The H interstitial (H_i) in orthorhombic PtF4 (Fdd2, #43) was studied in HSE06, where its (0/+) charge transition level above the VBM equals 1.51 eV and its (0/+) charge transition level below the CBM equals 1.92 eV. Within HSE06, a N atom occupying an O lattice site (N_O) in orthorhombic CaCo2O4 (Pnma, #62) (4c site (0.08, 0.25, 0.57)) is found to have a (-/0) charge transition level above the VBM of 1.70 eV and a (-/0) charge transition level below the CBM of 1.86 eV. Er on Zn's site in Mg2ZnSe2S (Cmc21) was studied in HSE06 (remark: further charges may be stable; 4f levels left out), where its (0/+) charge transition level above the VBM equals 3.48 eV and its (0/+) charge transition level below the CBM equals 0.05 eV. Cl on O's site in LiCuO (I4/mmm) was studied in HSE06, where its (0/+) charge transition level above the VBM equals 1.11 eV, its (0/+) charge transition level below the CBM equals 1.18 eV, its (-/0) charge transition level above the VBM equals 1.80 eV and its (-/0) charge transition level below the CBM equals 0.49 eV. Within HSE06, a Sb vacancy (V_Sb) in cubic AlSb (F-43m, #216) (remark: further charges may be stable) is found to have a (-/+) charge transition level above the VBM of 0.93 eV, a (-/+) charge transition level below the CBM of 0.84 eV, a (3-/-) charge transition level above the VBM of 1.09 eV and a (3-/-) charge transition level below the CBM of 0.67 eV. A vacancy of O next to a vacancy of Zn in wurtzite ZnO (P63mc) was studied in PBE0 (remark: at or just beyond a band edge in HSE06), where its (2-/0) charge transition level above the VBM equals 2.97 eV and its (2-/0) charge transition level below the CBM equals 0.24 eV. Within r2SCAN with HSE06 band edges, a Sb vacancy (V_Sb) in cubic IrSbTe (P213, #198) (remark: further charges may be stable) is found to have a (0/+) charge transition level above the VBM of 0.61 eV, a (0/+) charge transition level below the CBM of 0.65 eV, a (-/0) charge transition level above the VBM of 1.04 eV and a (-/0) charge transition level below the CBM of 0.22 eV. Within HSE06, V on Mg's site in CuMg2AlSe4 (I-42m) is found to have a (0/+) charge transition level above the VBM of 1.10 eV and a (0/+) charge transition level below the CBM of 1.62 eV.